ScAlN2 in P4/mmm, tetragonal by revPBE => cell volume V 41.00 Å³, number of formula units Z 1
AgCoF5 in C2/c by r2SCAN+U => cell volume V 383.3 Å³, number of atoms in the cell 28, volume per atom 13.69 Å³
zinc-blende CdS in F-43m by DFT (PBEsol) => cell volume V 198.4 Å³, number of atoms in the cell 8, volume per atom 24.81 Å³
Cr4SbSe8 in R-3m, rhombohedral by DFT (r2SCAN) => cell volume V (hexagonal axes) 906.4 Å³, number of formula units Z 3
alpha-GeSe in Pnma by r2SCAN+D3 (remark: D3 may have made this false) => cell volume V 191.5 Å³, number of formula units Z 4, volume per atom 23.94 Å³
LiCuTe in P63mc, hexagonal by r2SCAN+rVV10 => cell volume V 111.1 Å³, number of formula units Z 2
HfAgCu in P4/mmm, tetragonal by MACE-MPA-0 (machine-learned potential) => cell volume V 101.6 Å³, number of atoms in the cell 6, volume per atom 16.94 Å³
In3Ga5Se4S4 in Pm, monoclinic by r2SCAN+D3(BJ) => cell volume V 400.0 Å³, number of atoms in the cell 16, volume per atom 25.00 Å³